Computed values

r²SCAN run on hexagonal strontium nickelate finished: unit cell volume = 119.1 Å³, number of formula units Z = 2
r²SCAN run on NbMoGe4 (C2/m) finished: unit cell volume (12 atoms) = 187.7 Å³, volume per atom = 15.64 Å³
r²SCAN run on CdBe2Te3 (Cc) finished: unit cell volume (Z = 4) = 630.5 Å³, volume per atom = 26.27 Å³
r²SCAN+rVV10 run on Ca3PbSe4 (I4/mmm) finished: unit cell volume (16 atoms) = 427.4 Å³, volume per atom = 26.71 Å³
PET-MAD-S 1.6 (machine-learned potential) run on Ba3Ca2As4 (C2/m) finished: unit cell volume = 593.0 Å³, number of formula units Z = 2
PET-OMAD-S (machine-learned potential) run on RhPb2 (I4/mcm) finished: unit cell volume (Z = 4) = 259.7 Å³
AM05 run on ZrGe2SiO8 (Pmmm) finished: unit cell volume = 122.1 Å³, number of atoms in the cell = 12
GGA-PBEsol run on In4GaP3As2 (R3m) finished: unit cell volume (hexagonal axes) = 762.9 Å³, number of atoms in the cell = 30, volume per atom = 25.43 Å³
r²SCAN run on HfTaIn4 (P4/mmm) finished: unit cell volume = 133.8 Å³, number of formula units Z = 1, volume per atom = 22.31 Å³
GGA-PBEsol run on Mg3ZnO4 (Cmmm) finished: unit cell volume = 151.4 Å³, number of formula units Z = 2, volume per atom = 9.460 Å³
SevenNet-0 (machine-learned potential) run on cubic barium stannate (Pm-3m) finished: unit cell volume = 73.43 Å³, number of formula units Z = 1, volume per atom = 14.69 Å³
MACE-MPA-0 (machine-learned potential) run on Ba2BiNbO6 (R-3) finished: unit cell volume (hexagonal axes) = 492.7 Å³, number of atoms in the cell = 30
PET-OMat-S (machine-learned potential) run on Mg2Hg3STe4 (R3m) finished: unit cell volume (hexagonal axes, 30 atoms) = 1017 Å³, volume per atom = 33.90 Å³
r²SCAN run on Hf2CSi (P63/mmc) finished: unit cell volume = 123.6 Å³, number of formula units Z = 2
PW91 run on KScNb2O6 (P4/mmm) finished: unit cell volume = 128.3 Å³, number of atoms in the cell = 10
PET-MAD-S 1.6+D3(BJ) (machine-learned potential) run on BiSAt (P21/m) (remark: doubtful: it relaxed to a cell whose proportions differ from the given one's by over 8%) finished: unit cell volume = 212.1 Å³, number of atoms in the cell = 6, volume per atom = 35.35 Å³
GGA-PBEsol run on Mo2Ru3Ag2Rh (Amm2) finished: unit cell volume (16 atoms) = 231.8 Å³
r²SCAN run on HfCuCd (P-62m) finished: unit cell volume = 158.2 Å³, number of formula units Z = 3
SCAN run on β-triniobium octabromide finished: unit cell volume (hexagonal axes, 66 atoms) = 1770 Å³
PET-OMAD-S (machine-learned potential) run on TiPtGe (P4/nmm) finished: unit cell volume (Z = 2) = 109.3 Å³, volume per atom = 18.22 Å³
r²SCAN run on YZr3N4 (R-3m) finished: unit cell volume (hexagonal axes) = 302.2 Å³, number of atoms in the cell = 24
LDA run on FeCo2Ni (P4/mmm) finished: unit cell volume = 40.58 Å³, number of atoms in the cell = 4, volume per atom = 10.14 Å³
MACE-MPA-0 (machine-learned potential) run on SrNbO3 (Cmcm) finished: unit cell volume = 264.9 Å³, number of atoms in the cell = 20
r²SCAN+rVV10 run on wurtzite-stannite Ag2ZnGeS4 finished: unit cell volume (16 atoms) = 338.1 Å³
PET-OMAD-S (machine-learned potential) run on GaAlO3 (R32) finished: unit cell volume (hexagonal axes, Z = 6) = 274.3 Å³, volume per atom = 9.143 Å³
HSE run on NiPd3 (Cmmm) finished: unit cell volume = 114.9 Å³, number of formula units Z = 2
GGA-PBE run on octalithium stannate (R-3) finished: unit cell volume (hexagonal axes) = 405.0 Å³, number of formula units Z = 3
r²SCAN run on AgCu2AsTe4 (I-42m) finished: unit cell volume (16 atoms) = 447.8 Å³
r²SCAN+U run on MgNi9O10 (P-1) finished: unit cell volume = 183.2 Å³, number of atoms in the cell = 20
SevenNet-l3i5 (machine-learned potential) run on tin dioxide (P3221) finished: unit cell volume (9 atoms) = 162.1 Å³
GGA-PBEsol run on AuCd5Ga4 (R-3m) finished: unit cell volume (hexagonal axes) = 581.9 Å³, number of formula units Z = 3, volume per atom = 19.40 Å³
r²SCAN run on zincblende SiGe (F-43m) finished: unit cell volume = 170.4 Å³, number of atoms in the cell = 8